Simulation summary

compound; symmetry; method; conventional cell volume [Å³]; number of formula units Z
ZrPdSn; F-43m; DFT-HSE06; 254.8; 4